{"formula": "rhombohedral AcHAt2", "sg": "R3m", "xc": "r²SCAN+rVV10 shifted to the HSE06 gap", "RI at 589 nm (polarization ⊥ c)": 2.39, "refractive index along the c axis at 589 nm": 2.42}
{"formula": "Tl2InAt3", "sg": "Immm", "xc": "r²SCAN shifted to the HSE06 gap with spin–orbit coupling", "index of refraction along a at a wavelength of 589 nm": 3.73, "RI at 589 nm (along b)": 3.92, "refractive index along the c axis at 589 nm": 3.70}